First-principles data

According to EAM (force field), Ti5Pd6Al [Immm] (remark: doubtful: it relaxed to a cell whose proportions differ from the given one's by over 8%) has a unit cell volume of 395.8 Å³ and a number of formula units Z of 2.
According to r2SCAN, HfZr4N4 [I4/m] has a volume of the unit cell of 240.1 Å³ and a number of atoms in the cell of 18.
According to r²SCAN+rVV10, LiSrPuBr6 [P-31c] has a unit cell volume (18 atoms) of 580.5 Å³.
According to MACE-MPA-0 (machine-learned potential), Hf3Ta4N7 [C2/m] has a volume of the conventional unit cell of 316.4 Å³ and a number of formula units Z of 2.
At the PET-OMAD-S (machine-learned potential) level, Ti2Hg [I4/mmm] shows a volume of the unit cell of 105.3 Å³ and a number of atoms in the cell of 6.
At the PET-OMAD-S (machine-learned potential) level, Mg2Cu3ZnS6 [P2/m] shows a cell volume (12 atoms) of 187.0 Å³.
According to r²SCAN+rVV10, Pb8Sn7TaTe16 [Cm] has a volume of the conventional unit cell of 2100 Å³ and a number of atoms in the cell of 64.
According to PET-OMAD-S (machine-learned potential), ordered InSb0.25P0.75 [P-43m] has a unit cell volume of 220.0 Å³ and a number of atoms in the cell of 8.
At the r²SCAN+rVV10 level, Na4Ac3PuS8 [R-3m] shows a volume of the conventional unit cell (hexagonal axes) of 1252 Å³ and a number of formula units Z of 3.
According to LDA, Mg2Ge2SbAs2P [C2] has a unit cell volume of 394.3 Å³ and a number of formula units Z of 2.
According to PET-MAD-S 1.6 (machine-learned potential), Zr2RuZn [P4/mmm] has a unit-cell volume of 71.66 Å³, a number of formula units Z of 1 and a volume per atom of 17.91 Å³.
According to GFN1-xTB (tight binding), SiC3 [Fmm2] has a cell volume (16 atoms) of 139.3 Å³.